First-principles data

Crystal & Space group & Case & Functional & Remark & Result \\
\hline
CuPdAsO6 & P-31c, No. 163 & - & r2SCAN & - & nearest neighbours (As–O) 1.84 Å; nearest neighbours (Pd–O) 1.97 Å; nearest neighbours (Cu–O) 2.05 Å \\
Al7P2As3Sb2 & R3m, No. 160 & - & PBEsol+D3(BJ) & doubtful: it includes the strain energy of another functional's geometry & formation energy -0.25 eV/atom \\
V3GeC & Cmcm, No. 63 & - & r2SCAN & - & superconducting temperature at other mu star (0.10) 2.2 K; superconducting temperature at other mu star (0.16) 0.53 K \\
Ga4Al4Sb5As3 & P3m1, No. 156 & biaxially strained by -0.75% in the (11-20) plane & r2SCAN & - & energy relative to the unstrained cell 1.207 meV/atom; mean in-plane stress, positive in tension -0.960 GPa \\
LaYSc4 & Cmcm, No. 63 & - & r2SCAN & - & field gradient Vzz (La) 16.8 ×10²¹ V/m²; quadrupole coupling size (La) 83.7 MHz; highest NQR line (La) 17.9 MHz; field gradient Vzz (Y) 9.06 ×10²¹ V/m²; field gradient's asymmetry (Y) 0.07 \\
NiSnTeO6 & P-31c, No. 163 & - & r2SCAN+U & - & shear modulus 106 GPa; Young's modulus 269 GPa; Poisson ratio 0.27; density 6.72 g/cm³; hydrostatic bulk modulus 195 GPa; universal anisotropy index 0.22 \\
La2CuInSe5 & Pnma, No. 62 & - & r2SCAN & - & electron mass (along b) 0.27 m_e; electron mass (along a) 0.29 m_e; electron mass (along c) 1.1 m_e \\
RbCdSbS3 & P21/m, No. 11 & - & r2SCAN+rVV10 & - & nearest neighbours (Sb–S) 2.43 Å; nearest neighbours (Cd–S) 2.52 Å; nearest neighbours (Rb–S) 3.35 Å \\
TmPt2B & P6222, No. 180 & - & r2SCAN & metallic, and in good metals electrons carry most of the heat & bulk over shear modulus 3.21; longitudinal sound speed 4.13 km/s; transverse sound speed 1.94 km/s; mean sound speed 2.18 km/s; Debye temperature 259 K; minimum lattice thermal conductivity 0.71 W/(m K) \\
Ba3FeO5 & Fmmm & - & HSE06 & - & sizes of the largest moments within atomic spheres (Fe) 3.07 μB; sizes of the largest moments within atomic spheres (O) 0.20 μB \\
BeZnGe2As4 & I-42m, No. 121 & - & r2SCAN & - & energy above hull 15 meV/atom; cohesive energy 3.29 eV/atom; density 5.12 g/cm³ \\
LiBa2CuAs2 & P-6m2, No. 187 & - & r2SCAN+rVV10 & - & energy above hull 18 meV/atom; cohesive energy 3.75 eV/atom; density 5.34 g/cm³ \\